Computed values

| formula | symmetry | functional | result |
|---|---|---|---|
| BaYPuO6 | P-31c | r2SCAN+U | energy of formation -3.02 eV per atom |
| orthorhombic Pd₆AgAl₂ | No. 69 | AM05 | density of states within about 0.2 eV of the Fermi level 0.356 states/eV per atom |